Calculated properties

formula, symmetry, method, result
1T-VS2, -, r²SCAN+rVV10, V 3d orbital occupancy per atom 3.7; centre of gravity of the occupied V 3d states with respect to the Fermi energy -3.00 eV; S 3p orbital occupancy per atom 4.4; centre of gravity of the occupied S 3p states with respect to the Fermi energy -3.54 eV
Pt4RhHf, "C2/m, monoclinic", r²SCAN, Hf 5d orbital occupancy per atom 2.9; centre of gravity of the occupied Hf 5d states with respect to the Fermi energy -3.63 eV; Rh 4d orbital occupancy per atom 8.3; centre of gravity of the occupied Rh 4d states with respect to the Fermi energy -2.66 eV; Pt 5d orbital occupancy per atom 8.9; centre of gravity of the occupied Pt 5d states with respect to the Fermi energy -3.51 eV
CuAgTl2Br6, "P2_1/c, monoclinic", r²SCAN+U+rVV10, Tl 6s orbital occupancy per atom 2.0; centre of gravity of the occupied Tl 6s states with respect to the Fermi energy -3.74 eV; Tl 6p orbital occupancy per atom 0.8; Ag 4d orbital occupancy per atom 9.6; centre of gravity of the occupied Ag 4d states with respect to the Fermi energy -3.79 eV; Cu 3d orbital occupancy per atom 9.6
PtCu2Zn6, P-3m1, r²SCAN, Pt 5d orbital occupancy per atom 9.4; centre of gravity of the occupied Pt 5d states with respect to the Fermi energy -3.69 eV; Cu 3d orbital occupancy per atom 9.8; centre of gravity of the occupied Cu 3d states with respect to the Fermi energy -3.32 eV; Zn 3d orbital occupancy per atom 10; centre of gravity of the occupied Zn 3d states with respect to the Fermi energy -7.89 eV
Rh5AuSe8, "F-43m, cubic", r²SCAN, Au 5d orbital occupancy per atom 9.5; centre of gravity of the occupied Au 5d states with respect to the Fermi energy -4.38 eV; Rh 4d orbital occupancy per atom 8.0; centre of gravity of the occupied Rh 4d states with respect to the Fermi energy -2.73 eV; Se 4p orbital occupancy per atom 4.3; centre of gravity of the occupied Se 4p states with respect to the Fermi energy -4.05 eV
C12H18N2O4, "P2_1, monoclinic", r²SCAN+rVV10, N 2p orbital occupancy per atom 3.2; occupied N 2p band center relative to the valence band maximum -4.82 eV
Nb3W13, Amm2, r²SCAN, Nb 4d orbital occupancy per atom 4.3; centre of gravity of the occupied Nb 4d states with respect to the Fermi energy -2.51 eV; W 5d orbital occupancy per atom 4.9; centre of gravity of the occupied W 5d states with respect to the Fermi energy -2.84 eV
C3H5NO3, "P2_1/c, monoclinic", r²SCAN+rVV10, C 2p orbital occupancy per atom 2.2; occupied C 2p band center relative to the valence band maximum -5.33 eV; H 1s orbital occupancy per atom 0.6; occupied H 1s band center relative to the valence band maximum -5.86 eV; O 2p orbital occupancy per atom 4.7; occupied O 2p band center relative to the valence band maximum -3.14 eV
TlGeVTe3, "P2_1/m, monoclinic", r²SCAN+rVV10, V 3d orbital occupancy per atom 3.8; centre of gravity of the occupied V 3d states with respect to the Fermi energy -1.80 eV; Te 5s orbital occupancy per atom 1.8; centre of gravity of the occupied Te 5s states with respect to the Fermi energy -11.45 eV; Te 5p orbital occupancy per atom 4.3; centre of gravity of the occupied Te 5p states with respect to the Fermi energy -2.95 eV
C6H5O3N, P21/m, r²SCAN+rVV10, N 2p orbital occupancy per atom 2.6; occupied N 2p band center relative to the valence band maximum -7.14 eV
Ti5Ga2As2, Cmce, r²SCAN, As 4s orbital occupancy per atom 1.6; centre of gravity of the occupied As 4s states with respect to the Fermi energy -11.68 eV; As 4p orbital occupancy per atom 3.9; centre of gravity of the occupied As 4p states with respect to the Fermi energy -3.72 eV
TiCr2Ag2S6, "P-31m, trigonal", r²SCAN, S 3p orbital occupancy per atom 4.7; occupied S 3p band center relative to the valence band maximum -3.31 eV
Sr2CaPbBr8, P2/m, r²SCAN+rVV10, Pb 6s orbital occupancy per atom 2.0; occupied Pb 6s band center relative to the valence band maximum -6.27 eV; Pb 6p orbital occupancy per atom 1.3; Br 4p orbital occupancy per atom 5.7; occupied Br 4p band center relative to the valence band maximum -1.51 eV
Ti6Sb2S, "P-62m, hexagonal", r²SCAN, Ti 3d orbital occupancy per atom 3.1; centre of gravity of the occupied Ti 3d states with respect to the Fermi energy -1.67 eV; Sb 5s orbital occupancy per atom 1.5; centre of gravity of the occupied Sb 5s states with respect to the Fermi energy -10.63 eV; Sb 5p orbital occupancy per atom 3.8; centre of gravity of the occupied Sb 5p states with respect to the Fermi energy -4.02 eV
SnZn2La3, "P-3m1, trigonal", r²SCAN, Sn 5s orbital occupancy per atom 1.4; centre of gravity of the occupied Sn 5s states with respect to the Fermi energy -7.24 eV; Sn 5p orbital occupancy per atom 2.9; centre of gravity of the occupied Sn 5p states with respect to the Fermi energy -1.83 eV
C6H10N2O4, Ibam, r²SCAN+rVV10, C 2p orbital occupancy per atom 2.4; occupied C 2p band center relative to the valence band maximum -5.37 eV; H 1s orbital occupancy per atom 0.5; occupied H 1s band center relative to the valence band maximum -7.76 eV; O 2p orbital occupancy per atom 4.7; occupied O 2p band center relative to the valence band maximum -3.62 eV